Formula	Space group	Functional	Remark	r²SCAN transition state energy for dissociative chemisorption of N2 [eV]
C2PaY (10-14)	R-3m, no. 166	r2SCAN	on (10−14), next to C and Pa, at a higher saddle than the lowest, with the bond at 1.21 Å	0.68